Task: estimate the r2SCAN+U+rVV10 shifted to the HSE06 gap result for BrIV [P21/m, monoclinic].
Answer: absorption threshold for vertical transitions at α = 1 μm⁻¹ 3.85 eV, calculated energy difference ΔE (absorption onset minus band gap) 0.00 eV, absorption threshold for vertical transitions at α = 10 μm⁻¹ 4.15 eV, direct absorption coefficient at 589 nm 0.00 per μm and ideal solar cell efficiency for a 0.5 μm thick absorber with direct absorption only 0.1 %